Computed values

According to DFT (r2SCAN), Nb$_8$O$_3$(PO$_4$)(P$_2$O$_7$)$_7$ [#1] has an elastic stiffness C11 of 82.8 GPa, an elastic stiffness C12 of 30.0 GPa, an elastic stiffness C13 of 15.5 GPa, an elastic stiffness C22 of 89.9 GPa, an elastic stiffness C23 of 25.7 GPa and an elastic stiffness C33 of 117 GPa.